* CuSnZr (No. 62): r2SCAN meta-GGA energy above hull 0.0 meV/atom, cohesive energy 4.71 eV/atom, states at Fermi level 0.38 per eV per atom, unenhanced Sommerfeld coefficient 2.73 mJ/(mol K²), density 8.12 g/cm³, formation energy with spin-orbit coupling -0.433 eV/atom
* FeMn2 (No. 63): r2SCAN meta-GGA energy above hull 100 meV/atom, cohesive energy 3.61 eV/atom, states at Fermi level 0.65 per eV per atom, unenhanced Sommerfeld coefficient 4.62 mJ/(mol K²), density 6.77 g/cm³
* NbPd6Cu (P4/mmm): r2SCAN meta-GGA energy above hull 0.0 meV/atom, cohesive energy 4.67 eV/atom, states at Fermi level 0.68 per eV per atom, unenhanced Sommerfeld coefficient 12.80 mJ/(mol K²), density 11.19 g/cm³
* Cu3Bi (P-3m1): r²SCAN+rVV10 energy above hull 113 meV/atom, cohesive energy 3.62 eV/atom, states at Fermi level 0.40 per eV per atom, unenhanced Sommerfeld coefficient 3.76 mJ/(mol K²), density 9.86 g/cm³, formation energy with spin-orbit coupling 0.125 eV/atom
* Hf4Zr2In3C3 (C2/c): r2SCAN meta-GGA energy above hull 0.0 meV/atom, cohesive energy 6.40 eV/atom, states at Fermi level 0.24 per eV per atom, unenhanced Sommerfeld coefficient 6.7 mJ/(mol K²), density 9.90 g/cm³, formation energy with spin-orbit coupling -0.827 eV/atom
* Al3Sc6Zn (No. 11): r2SCAN meta-GGA energy above hull 37 meV/atom, cohesive energy 4.01 eV/atom, states at Fermi level 0.76 per eV per atom, unenhanced Sommerfeld coefficient 17.8 mJ/(mol K²), density 3.41 g/cm³
* Co2InNNi (No. 123): r2SCAN meta-GGA energy above hull 71 meV/atom, cohesive energy 4.28 eV/atom, states at Fermi level 0.44 per eV per atom, unenhanced Sommerfeld coefficient 5.20 mJ/(mol K²), density 9.03 g/cm³
* BNiTa4 (No. 124): r2SCAN meta-GGA energy above hull 31 meV/atom, cohesive energy 7.52 eV/atom, states at Fermi level 0.45 per eV per atom, unenhanced Sommerfeld coefficient 6.30 mJ/(mol K²), density 15.16 g/cm³, formation energy with spin-orbit coupling -0.411 eV/atom
* Ag2Mg2Sr (No. 139): r2SCAN meta-GGA energy above hull 56 meV/atom, cohesive energy 2.36 eV/atom, states at Fermi level 0.52 per eV per atom, unenhanced Sommerfeld coefficient 6.10 mJ/(mol K²), density 4.64 g/cm³
* In8NiSc2 (No. 123): r2SCAN meta-GGA energy above hull 6 meV/atom, cohesive energy 3.24 eV/atom, states at Fermi level 0.36 per eV per atom, unenhanced Sommerfeld coefficient 9.3 mJ/(mol K²), density 7.43 g/cm³
* Ag2Mg9Sr (No. 141): r2SCAN meta-GGA energy above hull 0.0 meV/atom, cohesive energy 2.04 eV/atom, states at Fermi level 0.50 per eV per atom, unenhanced Sommerfeld coefficient 14.2 mJ/(mol K²), density 3.08 g/cm³
* S8Ta5 (No. 149): r²SCAN+rVV10 energy above hull 20 meV/atom, cohesive energy 6.34 eV/atom, states at Fermi level 0.25 per eV per atom, unenhanced Sommerfeld coefficient 7.7 mJ/(mol K²), density 8.17 g/cm³, formation energy with spin-orbit coupling -1.233 eV/atom
* Fe2Ga3Y (No. 63): r2SCAN meta-GGA energy above hull 127 meV/atom, cohesive energy 3.98 eV/atom, states at Fermi level 0.48 per eV per atom, unenhanced Sommerfeld coefficient 6.78 mJ/(mol K²), density 6.80 g/cm³
* GeSnY2Zn (No. 59): r2SCAN meta-GGA energy above hull 64 meV/atom, cohesive energy 4.11 eV/atom, states at Fermi level 0.24 per eV per atom, unenhanced Sommerfeld coefficient 2.85 mJ/(mol K²), density 5.92 g/cm³, formation energy with spin-orbit coupling -0.744 eV/atom
* Pt2MnGa (P4/mmm): r2SCAN meta-GGA energy above hull 21 meV/atom, cohesive energy 5.07 eV/atom, states at Fermi level 0.20 per eV per atom, unenhanced Sommerfeld coefficient 1.92 mJ/(mol K²), density 14.55 g/cm³, formation energy with spin-orbit coupling -0.685 eV/atom
* AgHgSr2 (No. 38): r2SCAN meta-GGA energy above hull 14 meV/atom, cohesive energy 2.15 eV/atom, states at Fermi level 0.65 per eV per atom, unenhanced Sommerfeld coefficient 6.16 mJ/(mol K²), density 6.16 g/cm³, formation energy with spin-orbit coupling -0.456 eV/atom
* Sr2ZnGe3 (Fmmm): r2SCAN meta-GGA energy above hull 26 meV/atom, cohesive energy 3.36 eV/atom, states at Fermi level 0.38 per eV per atom, unenhanced Sommerfeld coefficient 5.34 mJ/(mol K²), density 5.17 g/cm³
* IrSc6Sn2 (No. 189): r2SCAN meta-GGA energy above hull 37 meV/atom, cohesive energy 4.92 eV/atom, states at Fermi level 0.68 per eV per atom, unenhanced Sommerfeld coefficient 14.40 mJ/(mol K²), density 5.72 g/cm³, formation energy with spin-orbit coupling -0.717 eV/atom
* Ir5Mg2Si2Ti (No. 127): r2SCAN meta-GGA energy above hull 92 meV/atom, cohesive energy 5.99 eV/atom, states at Fermi level 0.24 per eV per atom, unenhanced Sommerfeld coefficient 5.7 mJ/(mol K²), density 12.38 g/cm³, formation energy with spin-orbit coupling -0.661 eV/atom
* Nb3Mo3SnGe (R3): r2SCAN meta-GGA energy above hull 20 meV/atom, cohesive energy 5.64 eV/atom, states at Fermi level 0.38 per eV per atom, unenhanced Sommerfeld coefficient 7.12 mJ/(mol K²), density 9.41 g/cm³, formation energy with spin-orbit coupling -0.228 eV/atom
* MnPW (No. 62): r2SCAN meta-GGA energy above hull 107 meV/atom, cohesive energy 5.17 eV/atom, states at Fermi level 0.42 per eV per atom, unenhanced Sommerfeld coefficient 2.97 mJ/(mol K²), density 11.87 g/cm³, formation energy with spin-orbit coupling -0.293 eV/atom
* Ag9Ca3In2 (No. 71): r2SCAN meta-GGA energy above hull 43 meV/atom, cohesive energy 2.86 eV/atom, states at Fermi level 0.38 per eV per atom, unenhanced Sommerfeld coefficient 12.6 mJ/(mol K²), density 7.11 g/cm³
* AuPd9Sn2 (No. 123): r2SCAN meta-GGA energy above hull 24 meV/atom, cohesive energy 4.25 eV/atom, states at Fermi level 0.73 per eV per atom, unenhanced Sommerfeld coefficient 20.5 mJ/(mol K²), density 12.14 g/cm³, formation energy with spin-orbit coupling -0.342 eV/atom
* Ag3CaPd (No. 11): r2SCAN meta-GGA energy above hull 65 meV/atom, cohesive energy 3.21 eV/atom, states at Fermi level 0.31 per eV per atom, unenhanced Sommerfeld coefficient 3.70 mJ/(mol K²), density 8.26 g/cm³